First-principles data

| Formula | Symmetry | Functional | Volume per atom [Å^3/atom] |
|---|---|---|---|
| Au2Pb2BiSb | P-4m2, tetragonal | DFT (r2SCAN) | 28.0 |